Calculated properties

1. KY2OsO6 [P2_1/c, No. 14]: r2SCAN meta-GGA unit cell volume 278.8 Å³, number of formula units Z 2
2. TaTiS3Te [P3m1, No. 156]: optB88-vdW unit cell volume (Z = 1) 129.4 Å³